First-principles data

formula  symmetry  method  remark  magnetic moment [μB per formula unit]
CdGa₄As₄S  R3m, #160  r2SCAN  -  0.00
Mo3Sb7  Im-3m  BEEF-vdW  -  0.00
chromium monosulfide (CrS)  P6₃/mmc, #194  LDA  not the ground state  2.10
Li₂HgSnTe₄  Pmn2₁, #31  r2SCAN+rVV10  -  0.00
Mn4HgSeTe4  I-4  HSE06  not the ground state  20.0
BaYIn  P4/nmm  r2SCAN  -  0.00
KLiPtSe₃  C2/m, #12  vdW-DF-cx  -  0.00
B2 TiCu  Pm-3m, #221  LDA  -  0.58